| Crystal | Space group | Method | Result |
|---|---|---|---|
| KAlGe3O8 | P-3m1 | r2SCAN+rVV10 | volume of the unit cell (13 atoms) 181.0 Å³ |
| Rh5B | No. 63 | r²SCAN | volume of the unit cell 301.7 Å³; number of formula units Z 4 |
| Ti5NbC2 | No. 6 | PET-OMat-S (machine-learned potential) | volume of the unit cell 117.7 Å³; number of formula units Z 1 |
| Zn2Ge2C3 | No. 160 | SevenNet-l3i5 (machine-learned potential) | volume of the unit cell (hexagonal axes, 21 atoms) 262.6 Å³; volume per atom 12.51 Å³ |
| Pb3Si3C4Ge2 | Cm | r²SCAN | volume of the unit cell (24 atoms) 424.2 Å³ |
| Ba2FeOsO6 | C2/m | r2SCAN+U | volume of the unit cell (20 atoms) 296.2 Å³ |
| Ba2YO3F | No. 129 | r²SCAN | volume of the unit cell 260.5 Å³; number of atoms in the cell 14; volume per atom 18.61 Å³ |
| Cd2PbS3 | No. 139 | SevenNet-l3i5 (machine-learned potential) | volume of the unit cell 276.2 Å³; number of atoms in the cell 12 |
| A15 Zr3Au | Pm-3n | r²SCAN | volume of the unit cell 167.3 Å³; number of formula units Z 2 |
| CaLaN4 | No. 123 | r2SCAN+rVV10 | volume of the unit cell (Z = 1) 82.02 Å³ |
| Ga6N2As3Sb | P3m1 | PET-MAD-S 1.6 (machine-learned potential) | volume of the unit cell 235.9 Å³; number of atoms in the cell 12; volume per atom 19.66 Å³ |
| Mg2Cd3Te5 | R3m | GGA-PBEsol | volume of the unit cell (hexagonal axes) 1017 Å³; number of atoms in the cell 30 |
| Sc4PSe3 | I4/mmm | AM05 | volume of the unit cell (Z = 2) 309.9 Å³ |
| penroseite (NiSe2) | - | HSE | volume of the unit cell (Z = 4) 225.4 Å³ |
| Ba2LaRuO6 | No. 148 | optPBE-vdW | volume of the unit cell (hexagonal axes, Z = 3) 480.7 Å³ |
| Au2PSe | No. 166 | vdW-DF3-opt2 | volume of the unit cell (hexagonal axes, 12 atoms) 225.3 Å³; volume per atom 18.77 Å³ |